First-principles data

tetragonal NbNiRu2 [P4/mmm], -3.6% biaxial strain in the (100) plane by HSE06 → theoretical band gap 0.00 eV
delafossite copper(I) chromite by r2SCAN+U → shear modulus 57 GPa, Young's modulus 155 GPa
monoclinic Na2S6Sc2Ti [C2/m] by r²SCAN → distance to the next valence band 0.02 eV
rhombohedral F8MgNi3 [R-3m], at 300 K by r2SCAN+U+rVV10 → lattice thermal conductivity within one 100 nm grain (a) 13 W/(m K), lattice thermal conductivity within one 100 nm grain (b) 13 W/(m K), lattice thermal conductivity within one 100 nm grain (c) 2.7 W/(m K)
trigonal Hf6N2O [P-31m], (0001) slab by r²SCAN → surface energy 2.08 J/m2
NaNbO2F2 [P21] by r2SCANh → static permittivity 23.9
cubic GaLa [Pm-3m] by r²SCAN → bulk modulus 57 GPa
hexagonal C4CrFeSc2 [P-6m2] by r²SCAN → largest atomic moment 2.16 μB, magnetisation 0.00 T, size of the spin polarisation at Fermi level 0.00 %, lead of parallel spins over the best other order -43 meV per magnetic atom
rhombohedral IrNiSi4 [R-3m], substitutional Zn on the Si site (ZnSi) (4-fold site), 1 in 16 by PBEsol → substitution energy 0.59 eV
MoP2 [Cmc21], Au substituting for Mo, 1 in 12 by r²SCAN → substitution energy 4.06 eV
D0a MoNi3, at 600 K by r²SCAN (remark: metallic, and in good metals electrons carry most of the heat; by r2SCAN, their part is 34 W/(m K) at 300 K; the lattice part leaves out scattering by electrons, so may be too high) → lattice thermal conductivity 8.7 W/(m K), isotopically pure lattice thermal conductivity 9.3 W/(m K), lattice thermal conductivity in 100 nm grains 7.5 W/(m K), lattice thermal diffusivity 2.5 mm²/s, isochoric heat capacity 3.51 MJ/(m³ K), heat capacity weighted anharmonic linewidth percent of frequency 1.3
RbTlNiBr6 [P312] by r2SCAN+U+rVV10 → electrons per atom (filled shells, Rb 4p) 6.0, band centre from the valence band top (filled shells, Rb 4p) -9.22 eV, electrons per atom (filled shells, Tl 6s) 1.1, band centre from the valence band top (filled shells, Tl 6s) -5.62 eV, electrons per atom (filled shells, Tl 6p) 1.4, electrons per atom (filled shells, Ni 3d) 8.3
Pm-3m ScPt(110) on P4/nmm BiOCl(001) by r2SCAN+rVV10 (remark: this method failed a lab check: work of separation) → work of separation 0.61 J/m²
orthorhombic Au3La3Pd2 [Cmcm] by r²SCAN → interband ε2 (0.5 eV) 81, interband ε2 (0.75 eV) 53, interband ε2 (1 eV) 34, interband ε2 (1.25 eV) 25, interband ε2 (1.5 eV) 20, interband ε2 (2 eV) 14
orthorhombic As2Ca2Mg [Cmc21] by HSE06 → theoretical least direct gap 2.17 eV, theoretical band gap with spin-orbit coupling 1.82 eV
cubic Ir7N2Ti9 [Pm-3m] by r²SCAN (remark: the magnetic order is undecided) → largest atomic moment 0.21 μB, magnetisation 0.09 T, size of the spin polarisation at Fermi level 54 %, lead of parallel spins over the best other order -0.7 meV per magnetic atom
rhombohedral Au4Zn3Zr [R-3m] by r²SCAN → bulk modulus 130 GPa
GaTe/phosphorene bilayer by r2SCAN+rVV10 with HSE06 band edges (remark: this method failed a lab check: barrier for holes) → hole barrier from the lower sheet into the upper 0.315 eV
tetragonal CaGeN [P4/nmm] by Boltzmann equation in r2SCAN → share of the lattice thermal conductivity that is tunnelling between modes at 300 K by the Boltzmann equation in r2SCAN 2.55 %, mean width of the phonons, as a share of their frequency, at 300 K by the Boltzmann equation in r2SCAN 1.72 %
rhombohedral BaO2Sr [R-3m], O interstitial (O_i) by r2SCAN with HSE06 band edges → transition level above valence band (0/-2) 2.59 eV, transition level below conduction band (0/-2) 1.41 eV
orthorhombic BeF3Rb [P212121], neutral vacancy on the F sublattice (VF) (site 1 of 3), 40-atom cell, from the pure elements by HSE06 → defect formation energy 7.13 eV
monoclinic O11Pr2Te4 [C2/c], at 300 K by r²SCAN → median speed (heat carriers along the worst direction) 1.4 km/s, median lifetime (heat carriers along the worst direction) 11 ps
VPt [P4/nmm] by MS2 → density of states within about 0.2 eV of the Fermi level 0.798 states/eV per atom, mean Fermi velocity 3.768 10⁵ m/s
CaLa2RuO6 [P21/c] by r²SCAN → electron density of states mass 5.6 m_e, effective density of conduction states at 300 K 3.4e+20 per cm³, distance to the next conduction band of its spin 0.00 eV, distance to the conduction bottom of the other spin 1.72 eV, hole mass 5.8 m_e, hole density of states mass 6.5 m_e
monoclinic Br4LiPbRb [P21/m] by r2SCAN+rVV10 → mean electron mass 1.50 m_e
triclinic KPSe5Ti [P-1], neutral antisite P on the Se sublattice (PSe) (site 4 of 4), 32-atom cell by r2SCAN+D3(BJ)-ATM → net spin moment of the cell 1 μB, largest spin moment on one atom 0.330 μB
monoclinic As4Zn [P21/c] by r²SCAN → volume 22.0 Å³/atom
orthorhombic PdPt2Sc2Zn [Ibam] by r²SCAN → electrons per atom (filled shells, Zn 3d) 10, band centre from the Fermi level (filled shells, Zn 3d) -7.59 eV
hexagonal InLuO3 [P63cm] by r2SCAN shifted to the HSE06 gap → refractive index at long wavelengths 1.97, electronic permittivity 3.87, refractive index at 589 nm 2.01, birefringence at long wavelengths 0.027, birefringence at 589 nm 0.032, Abbe number 28
tetragonal BePd2 [I4/mmm] by r²SCAN → energy of formation -0.50 eV/atom
hexagonal HfO9Si3Sr [P-6c2], vacancy on the Sr sublattice (VSr) by r2SCAN with HSE06 band edges (remark: further charges may be stable) → zero phonon line (electron capture at charge -1) 4.71 eV, relaxation energy (electron capture at charge -1) 1.64 eV, mean phonon energy (electron capture at charge -1) 72 meV, lower bound on the Huang Rhys factor (electron capture at charge -1) 22.9, classical barrier to nonradiative capture (electron capture at charge -1) 1.44 eV, emission peak if radiative (electron capture at charge -1) 3.07 eV
trigonal AlCuF6 [P-3] by HSE06 (remark: doubtful) → net moment 0.08 μB/atom